DFT results

Ag2CdCl6 [P21/c] | r2SCAN+rVV10 | energy above hull: 24 meV/atom | cohesive energy: 2.56 eV/atom | density: 4.18 g/cm³